compound	space group	system	functional	result
Nb2VRu5B2	P4/mbm	-	r²SCAN	principal EFG component Vzz at the Nb site -5.32 ×10²¹ V/m²; EFG asymmetry parameter η at the Nb site 0.92; Nb NQCC (absolute value) 41.1 MHz; highest-frequency Nb NQR line 6.36 MHz; principal EFG component Vzz at the V site -1.30 ×10²¹ V/m²; EFG asymmetry parameter η at the V site 0.00
HfTiMoSi6	P2	Ta substituting for Ti (TaTi), 1 in every 4 substituted	optPBE-vdW	DOS near EF (about ±0.4 eV) 0.288 states/eV per atom
YTiN	Cmcm	-	r²SCAN	volume 16.2 Å³ per atom
LiCaN	Pnma	-	r²SCAN	calculated density 2.39 g/cm³; decomposition energy (negative if stable) -37 meV atom⁻¹; cohesion energy 3.59 eV atom⁻¹